Calculated properties

DFT-r2SCAN gives CuMnO3 in Imm2 a net moment per formula unit of 2.0 μB.
DFT-r2SCAN predicts that TiMnNi2Ir2Al2 in P-4m2 has a net moment per formula unit of 4.82 μB.
DFT-r2SCAN gives Hf3N in P6_322 a net moment per formula unit of 0.00 μB.
PBE+D3(BJ) gives VS2 in P6_3/mmc (remark: other calculations of this phase find no net moment) a net moment per formula unit of 0.76 μB.
DFT-r2SCAN predicts that CeFe3B2 in P6/mmm (remark: doubtful: it relaxed to a cell whose proportions differ from the given one's by over 8%; another spin order may be lower) has a net moment per formula unit of 3.42 μB.
HSE06+D3 predicts that InAl3Sb4 in P-43m has a net moment per formula unit of 0.00 μB.
DFT-r2SCAN gives La3Cu2Br2 in P-3m1 a net moment per formula unit of 0.00 μB.
r²SCAN+rVV10 predicts that AgAlCl5 in I-4 has a net moment per formula unit of 0.00 μB.
r²SCAN+rVV10 predicts that CrP2O7 in P2_1 has a net moment per formula unit of 2.0 μB.
DFT-PBE predicts that Cr4B11 in R3m has a net moment per formula unit of 0.00 μB.
DFT-PBEsol gives MnRhCoZn in F-43m (remark: other calculations of this phase find no net moment) a net moment per formula unit of 3.24 μB.
DFT-r2SCAN predicts that rock-salt KH has a net moment per formula unit of 0.00 μB.
DFT (LDA) gives Mg3CuO4 in P2/m a net moment per formula unit of 0.00 μB.
DFT-r2SCAN predicts that alpha-Zn2V2O7 has a net moment per formula unit of 0.00 μB.
DFT-r2SCAN gives MnGa5 in I4/mcm a net moment per formula unit of 0.00 μB.
DFT-r2SCAN predicts that Y2PdSb2 in R3m has a net moment per formula unit of 0.00 μB.
DFT-r2SCAN predicts that AgCu2NbSe4 in P-42m has a net moment per formula unit of 0.00 μB.
DFT-r2SCAN gives cubic NpPd3 a net moment per formula unit of 0.00 μB.
r²SCAN+rVV10 predicts that CrSCl in Imma (remark: the magnetic order is undecided) has a net moment per formula unit of 0.00 μB.
DFT-r2SCAN gives Ag2MgGeS4 in Pc a net moment per formula unit of 0.00 μB.
DFT-r2SCAN predicts that Y2Hf2O7 in Amm2 has a net moment per formula unit of 0.00 μB.
DFT-PBEsol predicts that B2 CoFe has a net moment per formula unit of 4.48 μB.
DFT-HSE06 predicts that CaBe2Sb2 in C2/m has a net moment per formula unit of 0.00 μB.
DFT-r2SCAN gives MnAlTe in F-43m (remark: not the ground state) a net moment per formula unit of 3.99 μB.
r²SCAN+D4 gives Cd3(TeO3)2Cl2 in C2/m a net moment per formula unit of 0.00 μB.
DFT-r2SCAN predicts that CoPtNi6 in P-6m2 has a net moment per formula unit of 6.96 μB.
r²SCAN+rVV10 gives KSnF3 in P2_12_12_1 a net moment per formula unit of 0.00 μB.
DFT-r2SCAN gives Cs2BeSiO4 in F-43m a net moment per formula unit of 0.00 μB.
DFT-r2SCAN predicts that OsRh31Ge16 in Pm has a net moment per formula unit of 0.00 μB.
r²SCAN+rVV10 predicts that Cs3Be2I7 in P6_3 has a net moment per formula unit of 0.00 μB.
DFT-PBEsol predicts that La2SbTe in R-3m has a net moment per formula unit of 0.00 μB.
DFT (LDA) gives V4GaC3 in P6_3/mmc a net moment per formula unit of 0.00 μB.